| crystal | symmetry | functional | result |
|---|---|---|---|
| monoclinic BiGa2CrO6 | C2/c | r²SCAN+U | site-averaged Cr spin moment (incl. induced contributions) 3 μB |
| Sr3Si2 | P4/mbm | r2SCAN meta-GGA | interstitial electron count per f.u. 0.28 |
| monoclinic Zr2Cr4Ga3N3 | C2/c | HSE06 hybrid DFT | theoretical VBM–CBM gap 0.00 eV |
| tetragonal CaAu2Si2 | P4/nmm | r2SCAN meta-GGA | ⟨q_Bader⟩(Ca) 1.45 e; ⟨q_Bader⟩(Au) -1.17 e; ⟨q_Bader⟩(Si) 0.44 e |